Calculated properties

Calculations on TlVTeO5 (P1) with DFT-r2SCAN yield a total magnetic moment of 0.00 μB per formula unit.
With DFT-r2SCAN, we obtain for LiNi₂As (Fm-3m, cubic) a total magnetic moment of 0.00 μB per formula unit.
With DFT-PBE, we obtain for NdLaCrGa₆ (F-43m, cubic) (remark: another spin order may be lower) a total magnetic moment of 5.22 μB per formula unit.
With r2SCAN+rVV10, we obtain for Sr14C38P7 (P-3) a total magnetic moment of 0.00 μB per formula unit.
With r2SCAN+U, we obtain for Ac₃Al₂MoO₉ (P-3m1, trigonal) a total magnetic moment of 0.00 μB per formula unit.
Calculations on Ru₂Ir₉Co (P4/mmm, tetragonal) with LAK (remark: other calculations of this phase find no net moment) yield a total magnetic moment of 2.39 μB per formula unit.
With DFT-PBE, we obtain for BaMnSTe (Pmm2, orthorhombic) (remark: another spin order may be lower) a total magnetic moment of 4.97 μB per formula unit.
Calculations on VNi4Ga (C2/m) with DFT-r2SCAN yield a total magnetic moment of 0.00 μB per formula unit.